AlCo₂Mo (space group No. 225), (110)-oriented surface, 8.2 Å film | PBEsol+DMFT | electronic specific heat coefficient C_el/T 23.520 mJ/(mol K²)
NiRuCo₆ (space group No. 25) | PBEsol+DMFT | electronic specific heat coefficient C_el/T 100.40 mJ/(mol K²)
A15 Cr₃Ge | PBEsol+DMFT | electronic specific heat coefficient C_el/T 9.136 mJ/(mol K²)
niobium diphosphide (NbP₂) (space group No. 12), +3.6% uniaxial strain along [010], other dimensions held | PBEsol+DMFT | electronic specific heat coefficient C_el/T 0.555 mJ/(mol K²)
CoCr₂Ge (space group No. 216), (110)-oriented surface, 4.0 Å film | PBEsol+DMFT | electronic specific heat coefficient C_el/T 33.852 mJ/(mol K²)
Ni₅Pt₃ (space group No. 166), at 2.5 GPa | PBEsol+DMFT | electronic specific heat coefficient C_el/T 102.00 mJ/(mol K²)
Fe₃MnS₄ (space group No. 111) | PBEsol+DMFT | electronic specific heat coefficient C_el/T 47.048 mJ/(mol K²)
V₂CSb (space group No. 194), +4.5% biaxial strain in the (0001) plane | PBEsol+DMFT | electronic specific heat coefficient C_el/T 13.924 mJ/(mol K²)
NiMoP (space group No. 62), (001)-oriented surface, 10.4 Å film | PBEsol+DMFT | electronic specific heat coefficient C_el/T 6.207 mJ/(mol K²)
Ni₆CoHf₂ (space group No. 12), (001)-oriented surface, 11.9 Å film | PBEsol+DMFT | electronic specific heat coefficient C_el/T 42.597 mJ/(mol K²)
FeSmGe (space group No. 129) | PBEsol+DMFT | electronic specific heat coefficient C_el/T 9.924 mJ/(mol K²)
ZrV4W (space group F-43m) | PBEsol+DMFT | electronic specific heat coefficient C_el/T 30.768 mJ/(mol K²)
VBSe (space group R-3m) | PBEsol+DMFT | electronic specific heat coefficient C_el/T 3.657 mJ/(mol K²)
dichromium nitride (Cr₂N) (space group No. 136) | PBEsol+DMFT | electronic specific heat coefficient C_el/T 14.679 mJ/(mol K²)
SnV₂BaO₆ (space group No. 123) | PBEsol+DMFT | electronic specific heat coefficient C_el/T 17.55 mJ/(mol K²)
Hf2RhZn (space group P4/mmm) | PBEsol+DMFT | electronic specific heat coefficient C_el/T 4.964 mJ/(mol K²)